At the r2SCAN level, orthorhombic RhPtSb(101) (Pnma) shows a surface energy of 1.19 J/m2.
At the vdW-DF-C09 level, rhombohedral Sc4Zn3Al(11-20) (R-3m) (d_slab = 11.7 Å) (remark: doubtful: it includes the strain energy of another functional's geometry) shows a surface energy of 1.77 J/m2.
According to r²SCAN+rVV10, the (221) surface of CuBC4N4 (P-43m) (remark: perhaps lowered by a distortion) has a surface energy of 0.44 J/m2.
According to r2SCAN, monoclinic TlSr2BiO6(31-1) (C2/m) has a surface energy of 0.92 J/m2.
At the r2SCAN level, monoclinic Na2PdF4(11-1) (P2_1/c) (F-terminated, with F and F beneath) shows a surface energy of 0.32 J/m2.
According to r2SCAN, trigonal LiPdGaF6(0001) (P-31c) (terminated by half a layer of Pd, with 3 F beneath) has a surface energy of 0.75 J/m2.
At the r2SCAN level, the (012) surface of V6O13 (Fmmm) (ending in VO over O and VO) shows a surface energy of 1.26 J/m2.
At the r²SCAN+rVV10 level, tetragonal Ti5NbTe2(112) (P-4m2) shows a surface energy of 1.58 J/m2.
According to SevenNet-l3i5 (machine-learned potential), tetragonal HfO2(101) (P4_2/nmc) (d_slab = 5.8 Å) has a surface energy of 1.01 J/m2.
At the PBEsol level, the (012) surface of Y2GaSn (P21/m) shows a surface energy of 1.09 J/m2.
According to r2SCAN, monoclinic In2P3N7(021) (C2/c) (remark: perhaps lowered by a distortion) has a surface energy of 1.04 J/m2.
According to r2SCAN, orthorhombic BaSn(001) (Cmcm) (BaSn-terminated, with BaSn beneath) has a surface energy of 0.53 J/m2.